Simulation summary

SOGGA gives Ba2HoTaO6 [I4/m] (remark: other calculations of this phase find no net moment) a magnetic moment of 4.0 μB per formula unit.
r2SCAN gives Rb$_2$CuPtO$_4$ (rubidium copper platinum oxide) [Cmmm] a total spin moment of 0.00 μB/formula unit.
r2SCAN gives Ga$_2$Al$_4$S$_9$ (gallium aluminum sulfide) [Cc] a total spin moment of 0.00 μB/formula unit.
r2SCAN predicts that MnGeO$_3$ [Pm$\bar{3}$m] has a net moment per formula unit of 0.00 μB.
r2SCAN predicts that Gd$_2$Cl$_3$ (gadolinium chloride) [C2/m] has a total magnetic moment of 0.00 μB/formula unit.
r2SCAN predicts that B2Cu2Pr [Fmmm] (remark: another spin order may be lower) has a total magnetic moment of 1.92 μB/formula unit.
r2SCAN predicts that Nb$_3$WS$_6$ (niobium tungsten sulfide) [P6$_3$22] has a net moment of 0.00 μB/formula unit.
r2SCAN+rVV10 predicts that Mn2TeO6 [P42/mnm] has a total magnetic moment per formula unit of 0.00 μB.